First-principles data

Crystal & Symmetry & System & Theory & Remark & Result \\
\hline
NbVMo2 & Fm-3m & - & PET-OMAD-S (machine-learned potential) & - & lowest ω_opt(Γ) (< 0 if imaginary) 192.2 1/cm; directionally averaged linear coefficient of thermal expansion (CTE) at 300 K 6.367 ppm/°C; mode-averaged Grüneisen parameter at T = 300 K 1.561; heat capacity Cp at 300 K 93.36 J/(mol K); absolute entropy at 298.15 K 114.92 J/(mol K) \\
glassy Al-Si-P-Li-O (cation ratio Al:Si:P:Li = 47:29:15:9) & - & - & r2SCAN+rVV10 & a learned potential made the glass & vibrational entropy (300 K) 1.71 k_B per atom; ZPE 97.7 meV atom⁻¹ \\
Hf6MnAu2 & Pmc2_1 & - & r²SCAN & - & hull distance 106 meV atom⁻¹; crystal binding energy relative to isolated atoms 5.59 eV/atom; N(EF) 0.85 per eV per atom; γ_bare 18.00 mJ/(mol K²); D_calc 14.18 g/cm^3; formation energy with SOC -0.264 eV/atom \\
Hf3Ta2Co2 & C2/m & 8 GPa & PBEsol+DMFT & - & coefficient of the T-linear term in the electronic heat capacity 14.903 mJ/(mol K²) \\
V6CrPt & Amm2 & - & r²SCAN & - & hull distance 82 meV atom⁻¹; crystal binding energy relative to isolated atoms 4.85 eV/atom; N(EF) 0.70 per eV per atom; γ_bare 13.20 mJ/(mol K²); D_calc 8.66 g/cm^3; formation energy with SOC -0.203 eV/atom \\
PbCu2MnCl8 & P-1 & - & r2SCAN+U+rVV10 & - & hull distance 104 meV atom⁻¹; N(EF) 0.28 per eV per atom; γ_bare 7.9 mJ/(mol K²); D_calc 3.92 g/cm^3; formation energy with SOC -1.003 eV/atom \\
PdCuIn4 & I422 & - & r²SCAN & - & hull distance 54 meV atom⁻¹; crystal binding energy relative to isolated atoms 3.16 eV/atom; N(EF) 0.38 per eV per atom; γ_bare 5.34 mJ/(mol K²); D_calc 8.75 g/cm^3 \\
MoIr & P4/mmm & - & PBEsol+DMFT & - & coefficient of the T-linear term in the electronic heat capacity 2.552 mJ/(mol K²) \\
RaAmTa2O7 & Immm & - & r²SCAN & - & hull distance 0.0 meV atom⁻¹; crystal binding energy relative to isolated atoms 6.82 eV/atom; N(EF) 0.31 per eV per atom; γ_bare 7.9 mJ/(mol K²); D_calc 9.59 g/cm^3; formation energy with SOC -3.217 eV/atom \\
YFe4Al8 & I4/mmm & - & r²SCAN & - & S_vib(50 K) 10 J/(mol K); S_vib(100 K) 62 J/(mol K); S_vib(200 K) 198 J/(mol K); S_vib(298 K) 304 J/(mol K); S_vib(600 K) 516 J/(mol K); S_vib(1000 K) 679 J/(mol K) \\
Y2FeCuC & P4/mmm & - & r²SCAN & - & hull distance 26 meV atom⁻¹; crystal binding energy relative to isolated atoms 5.15 eV/atom; N(EF) 0.40 per eV per atom; γ_bare 4.75 mJ/(mol K²); D_calc 5.70 g/cm^3 \\
AgAl & Pmmn & - & r²SCAN & - & hull distance 0.0 meV atom⁻¹; crystal binding energy relative to isolated atoms 3.27 eV/atom; N(EF) 0.22 per eV per atom; γ_bare 1.02 mJ/(mol K²); D_calc 6.86 g/cm^3 \\
Ru2Pt3 & R-3m & - & r²SCAN & - & hull distance 18 meV atom⁻¹; crystal binding energy relative to isolated atoms 5.94 eV/atom; N(EF) 1.01 per eV per atom; γ_bare 11.85 mJ/(mol K²); D_calc 17.9 g/cm^3; formation energy with SOC -0.004 eV/atom \\
Y4CoPt & C2/c & - & r²SCAN & - & hull distance 64 meV atom⁻¹; crystal binding energy relative to isolated atoms 4.96 eV/atom; N(EF) 0.67 per eV per atom; γ_bare 9.54 mJ/(mol K²); D_calc 6.66 g/cm^3; formation energy with SOC -0.474 eV/atom \\
doubly substituted Au2Bi (Au → Pd at 2 of 16 Au sites, Bi → Zn at 3 of 8 Bi sites) & - & - & r²SCAN & it fails the test of stability & volume change on formation from the elements -4.47 %; ΔfH -0.0380 eV/atom; E(compound) − E(competing phases) 0.0882 eV/atom \\
AgCu3Mn4O12 & Im-3 & - & r2SCAN+U & - & hull distance 53 meV atom⁻¹; N(EF) 0.30 per eV per atom; γ_bare 14.2 mJ/(mol K²); D_calc 6.30 g/cm^3 \\